crystal & symmetry & functional & phonon-limited electrical resistivity at 300 K including spin-orbit coupling [μΩ cm] & conduction-electron mean free path at 300 K with spin-orbit effects included [nm] \\
\hline
CsAu2In3 & R-3m & phonons alone in PBEsol, at 300 K, with spin-orbit coupling & 28.85 & 10.1 \\